Simulation summary

crystal & space group & case & theory & remark & result \\
\hline
In2GeTe4 & I-4 & (123) surface & r²SCAN+rVV10 & may be polar & surface energy σ 0.31 J/m² \\
europium (Eu) & Cmme & - & r2SCAN meta-GGA & - & Im ε_inter at ħω = 3 eV 4.5; Im ε_inter at ħω = 5 eV 2.4 \\
MnBPO4(OH)2 & P3221 & - & r²SCAN+U & - & computed smallest direct gap 4.89 eV \\
Ta2Nb2CN & P3m1 & biaxial ε∥ = +1%, (11-20) plane & PET-OMat-S (machine-learned potential) & - & min. optical phonon freq. at Γ (imag. as negative) 50.11 cm-1 \\
alpha-quartz-type aluminum phosphate & - & self-trapped hole (STH) & r2SCAN meta-GGA & - & self-trapping energy EST 0.79 eV; energy level above the valence band maximum 2.15 eV; structural distortion energy ΔE_dist 1.36 eV; hopping energy barrier E_hop 0.13 eV \\
Ca5CdO6 & C2/m & - & r2SCAN meta-GGA & - & Vzz(Cd) 0.24 ×10²¹ V/m²; cadmium electric field gradient (EFG) asymmetry parameter 0.11 \\
Pt5Zn6 & Immm & - & r2SCAN meta-GGA & - & minimum platinum–zinc bond distance d_min 2.58 angstrom \\
IrSn & P21/c & - & DFT (PBEsol) & doubtful: the average over energy may be far from the value at the Fermi level itself, and can even change the other way & average DOS within approximately ±0.4 eV of the Fermi level 0.257 states/eV per atom \\
Rh2AgSn2 & P4/mbm & - & r2SCAN meta-GGA & - & C11 201 GPa; C12 132 GPa; C13 114 GPa; C33 220 GPa; C44 58.3 GPa; C66 56.6 GPa \\
A15 Ta3Sb & - & - & MS-B86bl & - & average DOS within approximately ±0.4 eV of the Fermi level 0.531 states/eV per atom \\
V2Nb3N5 & P-6m2 & lattice parameters set to Ta2Nb3N5 values & WC & - & average DOS within approximately ±0.2 eV of the Fermi level 0.161 states/eV per atom \\
Sn4ZnPbS2Te4 & Cm & - & DFT (PBEsol) & - & E_f -0.33 eV/atom \\
SrGe2Br5Cl & Cm & - & HSE06 hybrid DFT & - & hole conductivity effective mass (directional harmonic mean) 1.532 m₀ \\
Hf3NiPt2Zn3 & P-62m & - & r2SCAN meta-GGA & - & C11 223 GPa; C12 131 GPa; C13 148 GPa; C33 175 GPa; C44 82.0 GPa \\
(001)-oriented C4H8K2N4NiO10 surface & P21/c & top layer H (out of H2ON), then HO, a half layer of O, a half layer of O, N, K, HON (out of H2ON) and C, from the bulk band edges & HSE06 hybrid DFT & - & surface electron affinity (EA) 2.04 eV \\
CaCr2Se4 & P2/m & substitutional vanadium on the Cr site (site 2 of 2), 1 out of 8 & PBE0 & doubtful: the k-points may have missed a band edge, or a crossing of bands & computed largest energy gap near the Fermi level 1.800 eV; computed HOMO-LUMO gap 1.800 eV \\
Cs2AcIO6 & R-3m & - & HSE06 hybrid DFT & - & computed band-gap energy 4.06 eV \\
Cr4(P4O13)(PO4)(P2O7) & P-1 & - & HSE06 hybrid DFT & - & computed band-gap energy 0.00 eV \\
ordered IrAsTe0.25Se0.75 & R3 & - & vdW-DF2 & - & electron band mass 0.30 m₀ \\
Ni5Zn2Sb & I4/mmm & - & r2SCAN meta-GGA & - & Fermi-level density of states 0.52 per eV per atom \\
ordered Hg0.75Zn0.25Se & I-42m & - & r²SCAN+rVV10 & - & L* value 64; CIE 1976 a* coordinate -5; CIELAB b* (+ yellow, − blue) -1; chroma C* 5 \\
cubic perovskite SrTaO3 & Pm-3m & - & r²SCAN+rVV10 & - & volume per atom 13.0 Å³ per atom \\
NaRuO2 & C2/m & - & r2SCAN meta-GGA & - & partial DOS of Ru 4d states at EF per eV and Ru atom 0.37; partial DOS of O 2p states at EF per eV and O atom 0.037 \\
(111)-oriented ScTi2Ru3 surface & P4/mmm & - & r2SCAN meta-GGA & - & surface energy σ 2.74 J/m² \\